Computed values

Cd4MnTe5 (I-4) by r2SCAN+rVV10 -> average Cd Bader charge 0.61 e, average Mn Bader charge 0.98 e, average Te Bader charge -0.68 e
hexagonal Y2Ni12As7 (P-6) by DFT-r2SCAN (remark: metallic, and in good metals electrons carry most of the heat) -> Pugh ratio (K/G) 2.97, longitudinal speed of sound 5.30 km/s, shear wave velocity 2.55 km/s, mean sound velocity vm 2.87 km/s, Debye temperature (ΘD) 359 K, glass limit of κ_lat 1.0 W/(m K)
tetragonal Pd12In3Bi (P4/mmm) by DFT-r2SCAN -> computed band gap 0.00 eV
Ga11Ge40Se49 glass by r2SCAN+rVV10 (remark: a learned potential made the glass) -> mass density ρm 4.837 g cm⁻³, Young's modulus (Y) 35.464 GPa, CN_avg 3.147, average bond length 2.494 angstrom, energy of formation -0.221 eV per atom
monoclinic Rb2InI3 (C2/m) by r2SCAN+rVV10 -> energy above the ground-state hull 31 meV atom⁻¹, cohesive energy per atom 2.73 eV per atom, mass per unit volume 3.99 g cm⁻³, formation enthalpy with spin-orbit coupling -1.268 eV per atom
In2Ga2AsSbP2 (Pm), at 2 GPa by DFT-HSE06 -> a-axis length 6.754 angstrom, cell length b 4.129 angstrom, length of lattice vector c 7.148 angstrom, mass per unit volume 5.228 g cm⁻³, mean NN distance 2.443 angstrom, smallest first-neighbour distance of gallium 2.334 angstrom
monoclinic K4Ti4OI12 (Cm) by r2SCAN+U+rVV10 -> potassium 3p occupation number per atom 6.0, DOS-weighted average of E − E_VBM over occupied K 3p states -13.90 eV, titanium 3d occupation number per atom 2.5, DOS-weighted average of E − E_VBM over occupied Ti 3d states -1.64 eV, oxygen 2p occupation number per atom 5.0, DOS-weighted average of E − E_VBM over occupied O 2p states -5.18 eV
Ho4N2S3 (C2/m) by DFT-r2SCAN -> electron effective mass along the b axis 0.43 m₀, electron effective mass at 7° from the a axis 2.2 m₀, me* (7° from c*) 6.3 m₀